Simulation summary

r2SCAN gives TaRu3 (I4/mmm) a λep of 0.74, a proportion of the total e-ph coupling strength λ carried by the three lowest-lying branches of 17 %, a superconducting critical temperature Tc of 5.7 K, an anisotropic superconducting transition temperature of 6.2 K, a superconducting transition temperature from the McMillan formula of 6.0 K and an Allen–Dynes Tc of 6.2 K.
r2SCAN gives CoGa4Al (I4/mcm) a λep of 0.67, a proportion of the total e-ph coupling strength λ carried by the three lowest-lying branches of 23 %, a superconducting critical temperature Tc of 3.3 K, an anisotropic superconducting transition temperature of 3.7 K, a superconducting transition temperature from the McMillan formula of 3.7 K and an Allen–Dynes Tc of 3.8 K.
PBEsol + SOC gives cubic Lu3SnC (Pm-3m, #221) a λep of 0.24, a proportion of the total e-ph coupling strength λ carried by the three lowest-lying branches of 23 %, a superconducting critical temperature Tc of 0.00 K, an anisotropic superconducting transition temperature of 0.00 K, an electronic specific heat coefficient γ including electron-phonon enhancement of 5.8 mJ/(K² mol of formula units) and a density of states at the Fermi level for both spins of 0.40 per eV per atom.
PBEsol predicts that Cr3Te4 (C2/m) has an electron-phonon coupling strength in the minority spin channel of 0.20 and a λtr (minority spin) of 0.21.